Calculated properties

Q: What does derived from a calculation of effective masses (r2SCAN on HSE06+D3's structure, without spin-orbit coupling) give for ordered W0.5Mo0.5Te2 in #187?
A: The r2SCAN hole effective mass averaged in the layer plane is 1.05 m_e.